crystal; symmetry; system; functional; remark; surface energy γ [J/m^2]
pyrite-type RhSe2; Pa-3; (110) surface, ending in half a plane of Se over RhSe and Se; r²SCAN; -; 0.5
Al₂Fe₃Si(101̄0) slab; P6₃/mmc, no. 194; 4.1 Å film; HSE; doubtful: it includes the strain energy of another functional's geometry; 1.6
In₂AuPd₈(001) slab; C2/m, no. 12; 12.1 Å film; GGA-PBEsol; -; 1.6
chalcopyrite BeGeN₂(110) slab; -; -; r²SCAN; -; 2.3
NiCu8; I4/mmm; (301) surface, no spin; r²SCAN; -; 1.7
BiIrTe6; R-3; (41-50) surface; r²SCAN; -; 0.3
In₂PN(100) slab; I4̄2d, no. 122; -; r²SCAN; -; 1.1
Sc₂Lu₂Te₃Se₂S₂(012̄) slab; P1̄, no. 2; -; r²SCAN; -; 0.3
GaZnTa₄C₂(112̄0) slab; P6̄m2, no. 187; 4.6 Å film; GGA-PBEsol; -; 2.9
Be₁₃Si₃B₆C₂(102) slab; P4̄m2, no. 115; -; r²SCAN; may be polar; 1.6
huntite-type samarium ferroborate(011̄2) slab; -; a half layer of O termination above FeB, a half layer of O and O; r2SCAN+U; -; 1.1
In₅Te(111) slab; Cm, no. 8; -; r²SCAN; perhaps lowered by a distortion; 0.2
Co3Ga2Ge2; Immm; (101) surface; r²SCAN; -; 1.2
Sn₃Ni₃Au(010) slab; Cm, no. 8; 8.0 Å film; GGA-PBEsol; -; 1.3
CdPb₄S₃Se₂(112̄0) slab; R3m, no. 160; 4.2 Å film; SevenNet-0 (machine-learned potential); -; 0.1
zinc-blende GeSi(110) slab; -; -; r2SCAN+rVV10; -; 1.6
TaTiO₄(010) slab; Pmn2₁, no. 31; -; r²SCAN; -; 1.2
Ag3Au2Sn; Fddd; (013) surface; r²SCAN; -; 0.7
SnMgCe(111) slab; Pnma, no. 62; -; GGA-PBEsol; -; 1.0
Ir₉La₄B₂(011̄1) slab; P3̄m1, no. 164; -; r2SCAN+rVV10; -; 2.2
MnSr₂Sb₂(101) slab; Pnma, no. 62; 2 Sr termination above 2 Mn, 2 Sr, Sb, 2 Sb, 2 Sr, 2 Sb, Sr₂Sb₂, SrSb₂ and MnSb₃; r2SCAN+rVV10; -; 0.7
ZrHf₇O₁₆(113̄) slab; P1̄, no. 2; 4 O termination above 4 O and 4 O; r²SCAN; -; 1.2
PtMn₂Ba₃O₉(011̄2) slab; R3̄m, no. 166; a half layer of O termination above Ba; r2SCAN+U; -; 1.0
Zn₂Rh₃Mo(110) slab; P4/mmm, no. 123; 8.0 Å film; GGA-PBEsol; -; 2.3